Computed values

Y2BiS2 (I4/mmm)
functional: rMS-RPBEl
volume of the conventional unit cell: 287.7 Å³
number of atoms in the cell: 10

FeCo4 (C2/m, No. 12)
functional: PET-OMat-S (machine-learned potential)
volume of the conventional unit cell (10 atoms): 110.4 Å³
volume per atom: 11.04 Å³

B2S3 (Cm, No. 8)
functional: vdW-DF3-opt2
volume of the conventional unit cell (30 atoms): 702.6 Å³

LaTi3O6 (P6_3/mcm, No. 193)
functional: r2SCAN+U
volume of the conventional unit cell (20 atoms): 261.8 Å³
volume per atom: 13.09 Å³